MgCaF4 (I4_1/a) by r²SCAN → magnetic moment per atom 0.00 μB/atom
KNbB2O6 (Pna21) by r2SCAN+rVV10 → magnetic moment per atom 0.00 μB/atom
Na5(CN2)2(N3) (P-1) by r2SCAN+rVV10 → magnetic moment per atom 0.00 μB/atom
PbCsF3 (R-3c) by r2SCAN+rVV10 → magnetic moment per atom 0.00 μB/atom
Ga4InOsZr (P4/mmm) by r²SCAN → magnetic moment per atom 0.00 μB/atom
La2MnPdO6 (P21/c) by r²SCAN → magnetic moment per atom 0.00 μB/atom
GeF4 (I-43m) by r²SCAN → magnetic moment per atom 0.00 μB/atom
Co6Ba4O13 (I-43m) by r2SCAN+U → magnetic moment per atom 0.00 μB/atom
Pd2Li2O5 (P2_1/m) by r²SCAN → magnetic moment per atom 0.00 μB/atom
CaMgNi4 (F-43m) by PBEsol → magnetic moment per atom 0.00 μB/atom
IrRuSb2 (P2_1/m) by r2SCAN+rVV10 → magnetic moment per atom 0.00 μB/atom
MgSb2As2 (P2_1/c) by r²SCAN → magnetic moment per atom 0.00 μB/atom